First-principles data

At the r²SCAN+rVV10 with HSE06 band edges level, Cu on Sn's site in Cu2HgSnTe4 (I-42m) (remark: further charges may be stable) shows a no. of unpaired electrons for defect charge -1 of 0.00 and a no. of unpaired electrons for defect charge -2 of 1.
At the r²SCAN with HSE06 band edges level, Si vacancy in petedunnite (CaZnSi2O6) (C2/c) shows a no. of unpaired electrons for defect charge +2 of 0.00, a no. of unpaired electrons for defect charge +1 of 1, a no. of unpaired electrons for defect charge 0 of 2, a no. of unpaired electrons for defect charge -1 of 1, a no. of unpaired electrons for defect charge -2 of 0.00 and a no. of unpaired electrons for defect charge -3 of 1.
According to r²SCAN with HSE06 band edges, a nitrogen-on-sulfur antisite defect in orthorhombic Hf2N2S (#71) has a no. of unpaired electrons for defect charge 0 of 1 and a no. of unpaired electrons for defect charge -1 of 0.00.
At the r²SCAN with HSE06 band edges level, Si vacancy in MgSiAsP (I212121) (remark: further charges may be stable) shows a no. of unpaired electrons for defect charge +2 of 0.00, a no. of unpaired electrons for defect charge +1 of 1, a no. of unpaired electrons for defect charge 0 of 0.00, a no. of unpaired electrons for defect charge -2 of 0.00 and a no. of unpaired electrons for defect charge -3 of 1.
According to r²SCAN+rVV10 with HSE06 band edges, a chromium dopant on a sodium site in orthorhombic Na2AuSb (#63) has a no. of unpaired electrons for defect charge +1 of 4 and a no. of unpaired electrons for defect charge 0 of 5.
At the r²SCAN with HSE06 band edges level, an oxygen vacancy defect in tetragonal ordered Hf0.5Ti0.5O2 (#119) (crystallographic site 4e, x/a = 0, y/b = 0, z/c = 0.21) (remark: further charges may be stable; By its imaginary polar vibration the perfect crystal would distort at 0 K, and these numbers are for the undistorted form) shows a no. of unpaired electrons for defect charge +2 of 0.00 and a no. of unpaired electrons for defect charge +1 of 1.
At the r²SCAN+rVV10 with HSE06 band edges level, an arsenic dopant on a selenium site in triclinic Bi4(P2Se6)3 (#2) (Wyckoff position 2i (0.39, 0.83, 0.93)) shows a no. of unpaired electrons for defect charge +1 of 0.00, a no. of unpaired electrons for defect charge 0 of 1 and a no. of unpaired electrons for defect charge -1 of 0.00.
According to r²SCAN with HSE06 band edges, a selenium dopant on an arsenic site in tetragonal ZnAs2 (#96) (8b (0.0, 0.98, 0.87)) has a no. of unpaired electrons for defect charge +1 of 0.00, a no. of unpaired electrons for defect charge 0 of 1 and a no. of unpaired electrons for defect charge -1 of 0.00.
According to r²SCAN with HSE06 band edges, a fluorine dopant on an oxygen site in baryte (BaSO4) (4c site (0.19, 0.25, 0.55)) has a no. of unpaired electrons for defect charge +1 of 0.00, a no. of unpaired electrons for defect charge 0 of 1 and a no. of unpaired electrons for defect charge -1 of 0.00.
At the r²SCAN+rVV10 with HSE06 band edges level, a germanium vacancy defect in triclinic K2GeSe3 (#2) shows a no. of unpaired electrons for defect charge +2 of 0.00, a no. of unpaired electrons for defect charge +1 of 1, a no. of unpaired electrons for defect charge 0 of 0.00 and a no. of unpaired electrons for defect charge -2 of 0.00.
At the r²SCAN with HSE06 band edges level, a niobium dopant on a titanium site in tetragonal Mg2TiO4 shows a no. of unpaired electrons for defect charge +1 of 0.00 and a no. of unpaired electrons for defect charge 0 of 1.
At the r²SCAN+rVV10 with HSE06 band edges level, a sulfur interstitial in monoclinic As2SeS2 (#14) shows a no. of unpaired electrons for defect charge +2 of 0.00, a no. of unpaired electrons for defect charge +1 of 1 and a no. of unpaired electrons for defect charge 0 of 0.00.
According to r²SCAN+rVV10 with HSE06 band edges, interstitial H in Ba4O3 (P-43m) has a no. of unpaired electrons for defect charge +1 of 0.00, a no. of unpaired electrons for defect charge 0 of 1 and a no. of unpaired electrons for defect charge -1 of 0.00.